Ta4W3 (space group No. 139) by DFT (r2SCAN) => bulk modulus 243 GPa
K3BAs2 (space group No. 15) by r2SCAN+rVV10 => bulk modulus 20 GPa